Calculated properties

formula  symmetry  method  result
Zn15Ti16SnO48  R3  r2SCANh  unit cell volume (hexagonal axes, 240 atoms) 2470 Å³
MnBO<sub>3</sub>  R-3, No. 148  DFT (PBEsol)  unit cell volume (hexagonal axes) 261.8 Å³; number of atoms in the cell 30
MgTa<sub>2</sub>C<sub>3</sub>  Immm, No. 71  r2SCAN meta-GGA  unit cell volume (12 atoms) 134.4 Å³
Y<sub>3</sub>MnAl<sub>3</sub>Si<sub>2</sub>  P-62m, No. 189  r2SCAN meta-GGA  unit cell volume 175.0 Å³; number of atoms in the cell 9
Ba2CaNpO6  P21/c  r2SCAN meta-GGA  unit cell volume (20 atoms) 323.4 Å³
dititanium trioxide (Ti<sub>2</sub>O<sub>3</sub>)  Immm, No. 71  vdW-DF3-opt2  unit cell volume 104.8 Å³; number of atoms in the cell 10
Sn<sub>4</sub>Pb  P-3m1, No. 164  DFT (PBEsol)  unit cell volume (5 atoms) 135.8 Å³; volume per atom 27.17 Å³
titanium orthosilicate (TiSiO<sub>4</sub>)  F-43m, No. 216  r2SCAN meta-GGA  unit cell volume 491.0 Å³; number of atoms in the cell 24
AuCu2Sn  F-43m  DFT (PBE)  unit cell volume (16 atoms) 265.7 Å³
yttrium indate (YInO<sub>3</sub>)  P6<sub>3</sub>cm, No. 185  PBE0  unit cell volume (30 atoms) 417.9 Å³
Fr<sub>2</sub>Hg<sub>3</sub>Ge<sub>2</sub>S<sub>8</sub>  P-1, No. 2  r2SCAN+rVV10  unit cell volume 424.6 Å³; number of formula units Z 1
Ba<sub>3</sub>Ni  Cmmm, No. 65  HSE06 hybrid DFT  unit cell volume (Z = 2) 406.0 Å³; volume per atom 50.75 Å³
Ba4AsO6  R-3c  DFT (PBEsol)  unit cell volume (hexagonal axes, Z = 6) 1139 Å³
TaNb<sub>3</sub>N<sub>4</sub>  R-3m, No. 166  r2SCAN meta-GGA  unit cell volume (hexagonal axes) 257.2 Å³; number of formula units Z 3
schreibersite (triiron phosphide)  -  rev-vdW-DF2  unit cell volume 351.0 Å³; number of formula units Z 8
Pb<sub>2</sub>SBr<sub>2</sub>  R-3m, No. 166  r2SCAN+rVV10  unit cell volume (hexagonal axes, 15 atoms) 469.6 Å³
Ti4Pt3NiGe4  R3m  DFT (PBEsol)  unit cell volume (hexagonal axes, Z = 3) 599.3 Å³
ZrVCu<sub>2</sub>Sn<sub>4</sub>  P4mm, No. 99  HSE06 hybrid DFT  unit cell volume (Z = 1) 150.5 Å³
Al2AsP  P-4m2  GFN1-xTB (tight binding)  unit cell volume 85.79 Å³; number of formula units Z 1; volume per atom 21.45 Å³
aluminum orthoniobate (AlNbO<sub>4</sub>)  P2<sub>1</sub>2<sub>1</sub>2, No. 18  r2SCAN meta-GGA  unit cell volume 121.9 Å³; number of formula units Z 2; volume per atom 10.16 Å³
Mn3N4  Pnma  r2SCAN meta-GGA  unit cell volume 267.4 Å³; number of atoms in the cell 28; volume per atom 9.550 Å³
Zr<sub>5</sub>B<sub>3</sub>  Cmcm, No. 63  r2SCAN meta-GGA  unit cell volume (Z = 4) 512.0 Å³; volume per atom 16.00 Å³
In2AlBSb4  Cm  PET-OMAD-S (machine-learned potential)  unit cell volume (Z = 2) 454.0 Å³; volume per atom 28.37 Å³
AuCs3Te  P63/mmc  PET-OMAD-S (machine-learned potential)  unit cell volume 607.0 Å³; number of atoms in the cell 10